First-principles data

Q: What does PET-OMAD-S (machine-learned potential) give for AgAl3 (I4/mmm)?
A: The conventional cell volume is 131.2 Å³, the number of atoms in the cell is 8 and the volume per atom is 16.39 Å³.

Task: estimate the GGA-PBEsol result for Zr3Ta5Si8 (Pm).
Answer: conventional cell volume 252.6 Å³, number of formula units Z 1 and volume per atom 15.79 Å³

Task: estimate the BLYP result for ZrCo2Sb2 (I4/mmm).
Answer: cell volume (Z = 2) 193.3 Å³

Task: estimate the r²SCAN result for Cs3RbMg4Bi4 (I4mm).
Answer: unit cell volume 915.4 Å³ and number of formula units Z 2

Task: estimate the PBEsol+SOC result for La2AlSi (Amm2).
Answer: unit cell volume (Z = 2) 210.6 Å³ and volume per atom 26.32 Å³

Q: What does PET-OMat-S (machine-learned potential) give for TaW2 (Fmmm)?
A: The cell volume V is 201.1 Å³ and the number of atoms in the cell is 12.

Q: What does r²SCAN give for Pd8InSe2 (Cm)?
A: The volume of the conventional unit cell (22 atoms) is 357.1 Å³.

Task: estimate the GGA-PBEsol result for Ru2CoPtSi8 (R3m).
Answer: volume of the unit cell (hexagonal axes, 36 atoms) 519.5 Å³

Q: What does PET-OMAD-S (machine-learned potential) give for rutile-type ZrO2 (P42/mnm)?
A: The cell volume is 76.20 Å³ and the number of atoms in the cell is 6.

Q: What does PET-OMAD-S (machine-learned potential) give for MgAg2Cd (Fm-3m)?
A: The cell volume V is 285.1 Å³ and the number of formula units Z is 4.

Q: What does HSE give for Bi4P3Se (Pm) (remark: doubtful: it relaxed to a cell whose proportions differ from the given one's by over 8%)?
A: The conventional cell volume is 210.4 Å³ and the number of atoms in the cell is 8.

Q: What does EAM (force field) give for Mg2Au2Ag3 (C2/m)?
A: The conventional cell volume (14 atoms) is 254.2 Å³.

Task: estimate the r²SCAN result for Zr2Ir5AlB2 (P4/mbm).
Answer: cell volume 274.0 Å³ and number of formula units Z 2

Task: estimate the r2SCAN+rVV10 result for CaMg4Te5 (I-4).
Answer: unit cell volume (20 atoms) 705.0 Å³

Q: What does SevenNet-0 (machine-learned potential) give for ordered Sn0.25Si0.75O2 (C2)?
A: The volume of the conventional unit cell (24 atoms) is 397.0 Å³.

Q: What does SCAN+rVV10 give for TlGaSSe (C2/m)?
A: The unit cell volume is 398.5 Å³ and the number of atoms in the cell is 16.

Task: estimate the rev-vdW-DF2 result for HfIrRh2 (P4/mmm).
Answer: cell volume V 60.54 Å³, number of atoms in the cell 4 and volume per atom 15.13 Å³

Q: What does GGA-PBEsol give for MgHf2N3 (P-3m1)?
A: The unit cell volume (6 atoms) is 67.08 Å³ and the volume per atom is 11.18 Å³.

Q: What does HSE06+D3 give for LiCaBi (Pnma)?
A: The unit cell volume (Z = 4) is 285.4 Å³.

Task: estimate the PET-OMAD-S (machine-learned potential) result for MgTe (Fm-3m).
Answer: conventional cell volume (8 atoms) 205.8 Å³

Task: estimate the PET-OMat-S+D3(BJ) (machine-learned potential) result for YAuTe2 (P-3m1).
Answer: cell volume V 108.2 Å³, number of formula units Z 1 and volume per atom 27.04 Å³

Task: estimate the r²SCAN result for cubic PbTiO3 (Pm-3m).
Answer: volume of the unit cell 60.62 Å³, number of atoms in the cell 5 and volume per atom 12.12 Å³

Task: estimate the DFT-LDA result for N2PCl (P3m1).
Answer: cell volume 129.3 Å³ and number of formula units Z 3

Q: What does r²SCAN give for GdYMg2Au4 (P4/mmm)?
A: The unit cell volume is 165.9 Å³ and the number of atoms in the cell is 8.